r2SCAN predicts that Al$_3$CoHf$_3$Pd$_2$ (P$\bar{6}$2m) has an interband ε2 (3 eV) of 17 and an interband ε2 (5 eV) of 7.4.
r2SCAN+D4 gives SbSe$_4$Te (P2/m) an exfoliation energy of 18.4 meV/Å² and an exfoliation energy without the dispersion term of 6.61 meV/Å².
r2SCAN gives IrCu2 (P-3m1) a mean Bader basin volume (Ir) of 15.6 Å³ and a mean Bader basin volume (Cu) of 11.2 Å³.
r2SCAN+rVV10 with HSE06 band edges predicts that a substitutional lithium impurity at the calcium site in Ca$_2$P$_2$Sr (P$\bar{3}$m1) (optimal growth conditions for forming the defect) has a formation energy with Fermi level at valence band top (charge +3) of 1.29 eV, a formation energy with Fermi level at valence band top (charge +2) of 1.79 eV, a formation energy with Fermi level at valence band top (charge +1) of 2.16 eV, a formation energy with Fermi level at valence band top (charge 0) of 1.47 eV and a formation energy with Fermi level at valence band top (charge -1) of 1.92 eV.
r2SCAN predicts that CrMgMnS$_4$ (C2/c) has a largest spin moment within a sphere of 3.66 μB, a mean spin splitting in the top 1 eV of filled states of 0.072 eV, a mean spin splitting in the bottom 1 eV of empty states of 0.052 eV and a best other order less best altermagnet of 3.7 meV per magnetic atom.
r2SCAN with HSE06 band edges gives a substitutional nitrogen impurity at the arsenic site in AsBiIr$_2$Ti$_2$ (Pm) (position 1a, x/a = 0.99, y/b = 0, z/c = 0.51) (remark: further charges may be stable) an emission width at 300 K (hole capture at charge -3) of 0.17 eV.
r2SCAN predicts that CoFeMn$_6$ (P4/mmm) has a calculated band gap of 0.00 eV.
MACE-MPA-0 (machine-learned potential) gives Ag$_2$Rb$_2$Se$_4$Ti (C222) a volume of 30.6 Å³/atom.
HSE06 gives K2PbCl4 (C2/m) (-1.6% biaxial strain in the (001) plane) a lattice constant a of 14.27 Å, a lattice constant b of 4.120 Å, a lattice constant c of 8.823 Å, a density of 3.193 g/cm³, a mean distance to the nearest neighbour of 2.970 Å and a shortest distance from Cl to its first shell of neighbours of 2.845 Å.
r2SCAN+rVV10 gives rock-salt BaTe (Fm-3m) a rms displacement along one axis at 0 K (Ba) of 0.042 Å and a rms displacement along one axis at 0 K (Te) of 0.043 Å.
r2SCAN gives magnesium metasilicate orthopyroxene a rms displacement at 298 K (Mg, a) of 0.069 Å, a rms displacement at 298 K (Mg, b) of 0.079 Å, a rms displacement at 298 K (Mg, c) of 0.075 Å, a rms displacement at 298 K (Si, a) of 0.058 Å, a rms displacement at 298 K (Si, b) of 0.058 Å and a rms displacement at 298 K (Si, c) of 0.062 Å.
r2SCAN gives ZnBeTe2 (I-42d) a reflectance at 58.4 nm by TDDFT of 3.5 %, a reflectance at 30.4 nm by TDDFT of 0.04 %, a depth of absorption at 58.4 nm by TDDFT of 36.6 nm and a depth of absorption at 30.4 nm by TDDFT of 66.5 nm.
r2SCAN predicts that FN$_2$Sr$_2$ (C2/c) has a mean Bader basin volume (Sr) of 18.9 Å³, a mean Bader basin volume (N) of 16.7 Å³ and a mean Bader basin volume (F) of 18.6 Å³.
PBE0-1/3 predicts that potassium niobate (R$\bar{3}$) has a calculated band gap of 7.05 eV.
r2SCAN+rVV10 predicts that Ba4S3 (R-3m) has a mean Bader basin volume (Ba) of 34.5 Å³ and a mean Bader basin volume (S) of 37.3 Å³.
r2SCAN with HSE06 band edges gives the hydrogen interstitial in Al$_2$Fe$_3$Si$_3$ (P$\bar{1}$) (remark: further charges may be stable) a zero phonon line (electron capture at charge +1) of 0.55 eV, a relaxation energy (electron capture at charge +1) of 0.09 eV, an emission peak if radiative (electron capture at charge +1) of 0.46 eV and an emission width at 300 K (electron capture at charge +1) of 0.16 eV.